Computed values

Compound	Symmetry	Theory	Result
Na₂MgS₂	P3m1, no. 156	r²SCAN+rVV10	conventional cell volume 105.1 Å³; number of formula units Z 1
AlSb (aluminum antimonide)	-	LDA	volume of the conventional unit cell 227.0 Å³; number of atoms in the cell 8